DFT results

Within DFT-r2SCAN, BaCaAg₂Au₂ [P3̄m1] is found to have a permittivity at 633 nm (ε1) of -7.6 and a permittivity at 633 nm (ε2) of 15. Y3NiIr2In3 [P-62m] was studied in DFT-r2SCAN, where its permittivity at 633 nm (ε1) equals -0.74 and its permittivity at 633 nm (ε2) equals 18. Within DFT-r2SCAN, Ba₃ZnGa₄ [Pmmn] is found to have a permittivity at 633 nm (ε1) of 5.7 and a permittivity at 633 nm (ε2) of 19. Pt₂CuAu [R3̄m] was studied in DFT-r2SCAN, where its permittivity at 633 nm (ε1) equals -13 and its permittivity at 633 nm (ε2) equals 20. Within DFT-r2SCAN, Sc2ZrRh3Si3 [Amm2] is found to have a permittivity at 633 nm (ε1) of 5.1 and a permittivity at 633 nm (ε2) of 16. Within DFT-r2SCAN, Mg2Ag3 [I4/mmm] is found to have a permittivity at 633 nm (ε1) of -14 and a permittivity at 633 nm (ε2) of 7.2. Within DFT-r2SCAN, Pd6Zn5Sb [Cmmm] is found to have a permittivity at 633 nm (ε1) of -6.9 and a permittivity at 633 nm (ε2) of 8.7. Within DFT-r2SCAN, Pd₈ZnSi₂ [C2/m] is found to have a permittivity at 633 nm (ε1) of -4.0 and a permittivity at 633 nm (ε2) of 17. YMgPt₂ [P4/mmm] was studied in DFT-r2SCAN, where its permittivity at 633 nm (ε1) equals -12 and its permittivity at 633 nm (ε2) equals 17. Au₁₀In₃ [P6₃/m] was studied in DFT-r2SCAN, where its permittivity at 633 nm (ε1) equals -12 and its permittivity at 633 nm (ε2) equals 8.3. Zr₂AuIn [I4/mmm] was studied in DFT-r2SCAN, where its permittivity at 633 nm (ε1) equals 0.21 and its permittivity at 633 nm (ε2) equals 11. Pd₂Te₃Se [C2/m] was studied in r2SCAN+rVV10, where its permittivity at 633 nm (ε1) equals -4.7 and its permittivity at 633 nm (ε2) equals 25. Ba₂PdPt₃As₄ [P4̄m2] was studied in DFT-r2SCAN, where its permittivity at 633 nm (ε1) equals -4.3 and its permittivity at 633 nm (ε2) equals 9.3. Within r2SCAN+U, Ba2NiTaO6 [Fm-3m] is found to have a permittivity at 633 nm (ε1) of 1.2 and a permittivity at 633 nm (ε2) of 0.35. Within r2SCAN+rVV10, SrAu₂Bi [Fm3̄m] is found to have a permittivity at 633 nm (ε1) of -11 and a permittivity at 633 nm (ε2) of 11. Within DFT-r2SCAN, Sr₄InSi₃ [Pmm2] is found to have a permittivity at 633 nm (ε1) of 9.2 and a permittivity at 633 nm (ε2) of 11. Within DFT-r2SCAN, La3Zn3Si2 [Cmcm] is found to have a permittivity at 633 nm (ε1) of 2.8 and a permittivity at 633 nm (ε2) of 18. LaScZnGa [F-43m] was studied in DFT-r2SCAN, where its permittivity at 633 nm (ε1) equals -2.6 and its permittivity at 633 nm (ε2) equals 24. Within DFT-r2SCAN, Li₃Ir₂Ga₃ [R3m] is found to have a permittivity at 633 nm (ε1) of -9.4 and a permittivity at 633 nm (ε2) of 12. Within r2SCAN+rVV10, AgSn₃Se₄ [Cmmm] is found to have a permittivity at 633 nm (ε1) of 11 and a permittivity at 633 nm (ε2) of 21. UMnAl₂ [Cmcm] was studied in DFT-r2SCAN, where its permittivity at 633 nm (ε1) equals 9.1 and its permittivity at 633 nm (ε2) equals 24. Within DFT-r2SCAN, CaIrIn₄ [Cmcm] is found to have a permittivity at 633 nm (ε1) of -5.6 and a permittivity at 633 nm (ε2) of 19. La6CoIn [C2/m] was studied in DFT-r2SCAN, where its permittivity at 633 nm (ε1) equals -8.0 and its permittivity at 633 nm (ε2) equals 20. Ti₄Nb₄Ru [Fmmm] was studied in DFT-r2SCAN, where its permittivity at 633 nm (ε1) equals -3.0 and its permittivity at 633 nm (ε2) equals 23. Zr₅Al₂Sb [I4/mcm] was studied in DFT-r2SCAN, where its permittivity at 633 nm (ε1) equals 2.8 and its permittivity at 633 nm (ε2) equals 16. Within DFT-r2SCAN, La₄CuGe₈ [Pmm2] is found to have a permittivity at 633 nm (ε1) of 0.35 and a permittivity at 633 nm (ε2) of 16. ZrNiIn₅ [P4/mmm] was studied in DFT-r2SCAN, where its permittivity at 633 nm (ε1) equals 2.0 and its permittivity at 633 nm (ε2) equals 24. DyPdZn [P6̄2m] was studied in DFT-r2SCAN, where its permittivity at 633 nm (ε1) equals -7.1 and its permittivity at 633 nm (ε2) equals 12. Sc4TiAs5 [I4/m] was studied in DFT-r2SCAN, where its permittivity at 633 nm (ε1) equals 10 and its permittivity at 633 nm (ε2) equals 14. Mg3Ge2 [P43212] was studied in DFT-r2SCAN, where its permittivity at 633 nm (ε1) equals -3.0 and its permittivity at 633 nm (ε2) equals 33. Ca₃YB₂₄ [Cmmm] was studied in DFT-r2SCAN, where its permittivity at 633 nm (ε1) equals 7.1 and its permittivity at 633 nm (ε2) equals 0.45. Within DFT-r2SCAN, Ta₂WZn [P4/mmm] is found to have a permittivity at 633 nm (ε1) of 3.3 and a permittivity at 633 nm (ε2) of 32.